Computed values

PBEsol predicts that TiAgSn (F-43m) (remark: not the ground state) has a unit-cell volume of 247.4 Å³ and a number of atoms in the cell of 12.
r²SCAN gives Mn6Sn2B (P-62m, no. 189) a unit cell volume (Z = 1) of 134.0 Å³.
r²SCAN gives Sc2IF5 (Cmmm, no. 65) a unit-cell volume (32 atoms) of 694.4 Å³.
HSE06 gives A15 Ta3Pt a unit cell volume of 137.5 Å³ and a number of atoms in the cell of 8.
optB88-vdW predicts that Li2SO4·H2O (P2_1, no. 4) has a unit-cell volume of 205.0 Å³, a number of formula units Z of 2 and a volume per atom of 10.25 Å³.
vdW-DF3-opt2 predicts that NbW2MoS8 (Pmm2, no. 25) has a cell volume V (Z = 1) of 216.8 Å³.
r²SCAN predicts that BaSrCaLaTe4 (P2/m, no. 10) has a volume of the conventional unit cell of 292.7 Å³ and a number of formula units Z of 1.
rVV10 gives InSbS3 (C2/m) a cell volume V of 506.2 Å³ and a number of formula units Z of 4.
r2SCAN+SOC gives H-phase Ti2AlC a unit cell volume (Z = 2) of 110.9 Å³.
BEEF-vdW predicts that TiWCu (P4/nmm, no. 129) has a cell volume V (Z = 2) of 89.84 Å³.
MACE-MPA-0 (machine-learned potential) gives CaMgS2 (R-3m, no. 166) a unit-cell volume (hexagonal axes, 12 atoms) of 245.5 Å³.
r²SCAN gives KLa3B24 (Im-3m, no. 229) a cell volume V (56 atoms) of 577.9 Å³ and a volume per atom of 10.32 Å³.
r²SCAN predicts that TaAgAl (I4mm) has a unit cell volume of 99.60 Å³ and a number of atoms in the cell of 6.
PBEsol gives Y2ScTe2 (P4/mbm) a cell volume (10 atoms) of 255.0 Å³ and a volume per atom of 25.50 Å³.
r²SCAN predicts that Ti6Si2P (P-62m, no. 189) has a unit cell volume of 137.6 Å³ and a number of formula units Z of 1.
r2SCAN+rVV10 predicts that KTlI4 (I4mm, no. 107) has a cell volume V (12 atoms) of 515.0 Å³ and a volume per atom of 42.92 Å³.